First-principles data

NaAlNb(PO4)3 in R3c, no. 161 by r²SCAN -> atomic volume 12.6 Å3/atom